Computed values

Compound	Space group	Method	Result
Cs2Co3CrF12	R-3m, rhombohedral	r2SCAN+U	ΔE_hull 3 meV atom⁻¹; DOS at the Fermi level 0.15 per eV per atom; band-structure Sommerfeld coefficient γ_band 6.5 mJ/(mol K²); D_calc 4.29 g/cm³
Ta5Cr4Rh	P4/mmm, tetragonal	r²SCAN	ΔE_hull 87 meV atom⁻¹; E_coh 5.98 eV atom⁻¹; DOS at the Fermi level 0.58 per eV per atom; band-structure Sommerfeld coefficient γ_band 13.7 mJ/(mol K²); D_calc 13.48 g/cm³; SOC-corrected formation energy -0.072 eV atom⁻¹
MgZrIrPt	F-43m, cubic	r²SCAN	ΔE_hull 55 meV atom⁻¹; E_coh 5.95 eV atom⁻¹; DOS at the Fermi level 0.47 per eV per atom; band-structure Sommerfeld coefficient γ_band 4.40 mJ/(mol K²); D_calc 12.42 g/cm³; SOC-corrected formation energy -0.871 eV atom⁻¹
Ba2Cu4SnGe3	P-4m2, tetragonal	r²SCAN	ΔE_hull 83 meV atom⁻¹; E_coh 3.76 eV atom⁻¹; DOS at the Fermi level 0.45 per eV per atom; band-structure Sommerfeld coefficient γ_band 10.6 mJ/(mol K²); D_calc 6.92 g/cm³; SOC-corrected formation energy -0.306 eV atom⁻¹
MnAg4Au4	I4/mmm, tetragonal	r²SCAN	ΔE_hull 61 meV atom⁻¹; E_coh 3.24 eV atom⁻¹; DOS at the Fermi level 0.30 per eV per atom; band-structure Sommerfeld coefficient γ_band 6.30 mJ/(mol K²); D_calc 13.64 g/cm³; SOC-corrected formation energy -0.081 eV atom⁻¹
La5In2Se2	Cmce	r2SCAN+rVV10	ΔE_hull 85 meV atom⁻¹; E_coh 4.78 eV atom⁻¹; DOS at the Fermi level 0.84 per eV per atom; band-structure Sommerfeld coefficient γ_band 17.82 mJ/(mol K²); D_calc 6.65 g/cm³
Mg2Pt2In	C2/c, monoclinic	r²SCAN	ΔE_hull 86 meV atom⁻¹; E_coh 4.13 eV atom⁻¹; DOS at the Fermi level 0.26 per eV per atom; band-structure Sommerfeld coefficient γ_band 3.00 mJ/(mol K²); D_calc 9.92 g/cm³; SOC-corrected formation energy -0.667 eV atom⁻¹
Ca2TiPt3Ge4	P-4m2, tetragonal	r²SCAN	ΔE_hull 81 meV atom⁻¹; E_coh 4.96 eV atom⁻¹; DOS at the Fermi level 0.41 per eV per atom; band-structure Sommerfeld coefficient γ_band 9.7 mJ/(mol K²); D_calc 8.80 g/cm³; SOC-corrected formation energy -0.810 eV atom⁻¹
SrNiAsH	P4/nmm	r²SCAN	ΔE_hull 0.0 meV atom⁻¹; E_coh 3.65 eV atom⁻¹; DOS at the Fermi level 0.42 per eV per atom; band-structure Sommerfeld coefficient γ_band 3.96 mJ/(mol K²); D_calc 5.36 g/cm³
LaAl3Si2	P6/mmm	r²SCAN	ΔE_hull 122 meV atom⁻¹; E_coh 4.27 eV atom⁻¹; DOS at the Fermi level 0.47 per eV per atom; band-structure Sommerfeld coefficient γ_band 6.72 mJ/(mol K²); D_calc 4.06 g/cm³
Ni2PdAl3	P4/mmm, tetragonal	r²SCAN	ΔE_hull 22 meV atom⁻¹; E_coh 4.77 eV atom⁻¹; DOS at the Fermi level 0.35 per eV per atom; band-structure Sommerfeld coefficient γ_band 5.04 mJ/(mol K²); D_calc 6.71 g/cm³
Sc3CoRuGa4	P-6, hexagonal	r²SCAN	ΔE_hull 27 meV atom⁻¹; E_coh 4.45 eV atom⁻¹; DOS at the Fermi level 0.48 per eV per atom; band-structure Sommerfeld coefficient γ_band 10.17 mJ/(mol K²); D_calc 6.47 g/cm³
Rb7ZrP4	Pmn2_1, orthorhombic	r2SCAN+rVV10	ΔE_hull 0.0 meV atom⁻¹; E_coh 2.73 eV atom⁻¹; DOS at the Fermi level 0.79 per eV per atom; band-structure Sommerfeld coefficient γ_band 22.4 mJ/(mol K²); D_calc 3.27 g/cm³
PdPtGa	Pnma, orthorhombic	r²SCAN	ΔE_hull 0.0 meV atom⁻¹; E_coh 4.85 eV atom⁻¹; DOS at the Fermi level 0.41 per eV per atom; band-structure Sommerfeld coefficient γ_band 2.94 mJ/(mol K²); D_calc 13.89 g/cm³; SOC-corrected formation energy -0.618 eV atom⁻¹
Ti3Ni12Al	P4/mmm, tetragonal	r²SCAN	ΔE_hull 1 meV atom⁻¹; E_coh 5.05 eV atom⁻¹; DOS at the Fermi level 0.36 per eV per atom; band-structure Sommerfeld coefficient γ_band 13.4 mJ/(mol K²); D_calc 8.06 g/cm³
LaMgCu2Ge2	P-3m1	r²SCAN	ΔE_hull 12 meV atom⁻¹; E_coh 4.06 eV atom⁻¹; DOS at the Fermi level 0.37 per eV per atom; band-structure Sommerfeld coefficient γ_band 5.28 mJ/(mol K²); D_calc 6.53 g/cm³